DFT results

crystal, space group, functional, result
wurtzite cadmium selenide, -, Stillinger-Weber (force field), unit cell volume (Z = 2) 110.7 Å³
Cu2As, #129, DFT (PBEsol), unit cell volume 82.63 Å³; number of formula units Z 2
GeTi3O8, #47, DFT (PBE), unit cell volume 125.8 Å³; number of formula units Z 1
Pt3S2Se4, #12, PBE+D3(BJ), unit cell volume (Z = 2) 341.4 Å³
Mo6RuNi, Pm-3, PET-OMat-S (machine-learned potential), unit cell volume 119.6 Å³; number of atoms in the cell 8
Zn2Ge2P3As, C2, DFT (PBEsol), unit cell volume (16 atoms) 326.4 Å³
TiSn3O8, C222, DFT (PBEsol), unit cell volume (24 atoms) 317.8 Å³
HfZrSe10, #38, SCAN+rVV10, unit cell volume (24 atoms) 625.1 Å³
TiNb2Si5Ge, #5, r2SCAN meta-GGA, unit cell volume 263.6 Å³; number of formula units Z 2
Al2PAs, #6, GFN1-xTB (tight binding), unit cell volume 257.5 Å³; number of atoms in the cell 12
SnTi3O8, #156, rigid-ion Morse (force field), unit cell volume (Z = 1) 295.4 Å³
Sc2SeS, #160, r2SCAN+rVV10, unit cell volume (hexagonal axes) 225.9 Å³; number of atoms in the cell 12
silicon, -, DFT (PBE), unit cell volume 163.5 Å³; number of atoms in the cell 8
In4B2P3As3, #156, GAM, unit cell volume 276.2 Å³; number of atoms in the cell 12
KPSeS2, #71, r2SCAN+rVV10, unit cell volume 527.2 Å³; number of atoms in the cell 20; volume per atom 26.36 Å³
Rb2NpO2Cl4, C2/m, r2SCAN+rVV10, unit cell volume 458.8 Å³; number of formula units Z 2; volume per atom 25.49 Å³